Computed values

Experimentally, Se (trigonal, P3121) at ambient pressure has a hole mass of 1.4 m_e (density-of-states). At the r2SCAN+D3(BJ) level, Se [C2/c] (under an applied pressure of 2 GPa) shows a hole mass (harmonic mean over directions) of 0.314 m_e.
According to DFT-r2SCAN, Ca_Al-F_O in α-Al₂O₃ [R3̄c] has a binding energy (positive if they attract) (Ca_Al(+1) + F_O(+1) → Ca_Al–F_O(+2)) of 0.24 eV, a binding energy (positive if they attract) (Ca_Al(0) + F_O(+1) → Ca_Al–F_O(+1)) of 0.59 eV, a binding energy (positive if they attract) (Ca_Al(-1) + F_O(+1) → Ca_Al–F_O(0)) of 0.92 eV and a binding energy (positive if they attract) (Ca_Al(-1) + F_O(-1) → Ca_Al–F_O(-2)) of 0.71 eV.
At the DFT-r2SCAN level, Sr₃Mg₃Al₈ [Immm] shows an interband ε2 (3 eV) of 15 and an interband ε2 (5 eV) of 3.2.
According to DFT-r2SCAN, RbK₂TeF [P4/mmm] has a calculated smallest direct gap of 2.872 eV.